DFT results

| crystal | space group | method | magnetic moment per formula unit [μB] |
|---|---|---|---|
| Ir3Co | #139 | HSE12s | 2.90 |